WC gives K4PbCTe in R3m a unit cell volume (hexagonal axes) of 863.2 Å³ and a number of atoms in the cell of 21.
r²SCAN+rVV10 gives HgCdTe2 in I-42d, tetragonal a unit cell volume of 554.6 Å³ and a number of formula units Z of 4.
PET-OMAD-S (machine-learned potential) predicts that Mo6AgPt in Pm-3, cubic has a unit cell volume of 122.5 Å³ and a number of atoms in the cell of 8.
r²SCAN gives ordered CsPbI2.5Br0.5 in Amm2, orthorhombic a unit cell volume of 953.5 Å³ and a number of atoms in the cell of 20.
r²SCAN gives ThFe2Al10 in Cmcm, orthorhombic a unit cell volume (Z = 4) of 816.9 Å³.
r²SCAN gives Ta3FeN in Cmcm, orthorhombic a unit cell volume of 275.6 Å³ and a number of formula units Z of 4.
r²SCAN+U predicts that ZnCoO2 in P3m1, trigonal has a unit cell volume of 95.20 Å³, a number of formula units Z of 2 and a volume per atom of 11.90 Å³.
optB86b-vdW predicts that AsF5 in P63/mmc has a unit cell volume (12 atoms) of 178.3 Å³.
optB88-vdW gives PbSn6GeS8 in R3, rhombohedral a unit cell volume (hexagonal axes, Z = 3) of 1267 Å³.
r²SCAN+rVV10 predicts that Mg2Zn2TeSe3 in Amm2, orthorhombic has a unit cell volume of 412.0 Å³ and a number of formula units Z of 2.
r²SCAN+U predicts that Li2CoW2O8 in P-1, triclinic has a unit cell volume (Z = 1) of 135.8 Å³ and a volume per atom of 10.45 Å³.
GGA-PBEsol predicts that K2Na2OICl in I4mm, tetragonal (remark: doubtful: it relaxed to a cell whose proportions differ from the given one's by over 8%) has a unit cell volume of 394.8 Å³ and a number of atoms in the cell of 14.
GGA-PBEsol predicts that SrI2 in Fm-3m has a unit cell volume (Z = 4) of 494.5 Å³.
PET-MAD-S 1.6 (machine-learned potential) gives NbPdGa in I4mm, tetragonal a unit cell volume of 93.01 Å³ and a number of atoms in the cell of 6.
GGA-PBEsol gives Ta4NbMo3C6 in Pm, monoclinic a unit cell volume of 163.9 Å³ and a number of formula units Z of 1.
optB88-vdW gives Sc3Ru2Si in P4/mmm, tetragonal a unit cell volume of 100.5 Å³ and a number of atoms in the cell of 6.
OFR2 gives A15 V3Sn a unit cell volume of 119.0 Å³, a number of formula units Z of 2 and a volume per atom of 14.88 Å³.
GGA-PBEsol gives LiCu2Si in Fm-3m, cubic a unit cell volume of 183.2 Å³, a number of atoms in the cell of 16 and a volume per atom of 11.45 Å³.
r²SCAN gives Pd8CuAu2 in C2/m, monoclinic a unit cell volume of 332.9 Å³ and a number of formula units Z of 2.
r²SCAN+SOC predicts that Mg4YSc3Ir2 in Amm2, orthorhombic has a unit cell volume (Z = 2) of 432.2 Å³.
GGA-PBEsol gives ordered TaAs0.5P0.5 in Imm2, orthorhombic a unit cell volume of 130.3 Å³ and a number of atoms in the cell of 8.
r²SCAN+rVV10 gives NaLiMgTe2 in P3m1, trigonal a unit cell volume (Z = 1) of 138.3 Å³.
r²SCAN+rVV10 gives K7Ti8Te16 in R-3m, rhombohedral a unit cell volume (hexagonal axes, 93 atoms) of 2804 Å³.
HSE12s predicts that Ni5AuIn9 in P31m has a unit cell volume of 273.6 Å³ and a number of formula units Z of 1.
HSE gives La2PdCuGe2 in P-6m2, hexagonal a unit cell volume (Z = 1) of 136.5 Å³.
r²SCAN predicts that K8Tl11 in R-3c, rhombohedral has a unit cell volume (hexagonal axes) of 4497 Å³, a number of formula units Z of 6 and a volume per atom of 39.45 Å³.
r²SCAN gives AlHf2O3 in P-1, triclinic a unit cell volume (Z = 12) of 945.4 Å³.
r²SCAN gives anticotunnite Cs2S a unit cell volume (Z = 4) of 488.4 Å³.
r²SCAN gives ordered Ta1.5Nb0.5Re in P4/mmm, tetragonal a unit cell volume (6 atoms) of 100.4 Å³.
r²SCAN gives HfZr3Sb2P2 in P3m1 a unit cell volume (8 atoms) of 168.9 Å³.
PET-OMAD-S (machine-learned potential) gives Hf3Te in Pm-3n, cubic a unit cell volume (8 atoms) of 166.7 Å³.
r²SCAN predicts that BiCu3O6 in Cmmm, orthorhombic has a unit cell volume (20 atoms) of 223.8 Å³.